At the r2SCAN level, BSb (F4̄3m) shows a magnetic moment of 0.00 μB per atom.
At the r2SCAN+rVV10 level, MgB₄O₇ (R3̄) shows a magnetic moment of 0.00 μB per atom.
According to r2SCAN+rVV10, VCuSe₂ (I4̄2d) has a magnetic moment of 0.50 μB per atom.
At the HSE06 level, TaScO₄ (F4̄3m) shows a magnetic moment of 0.00 μB per atom.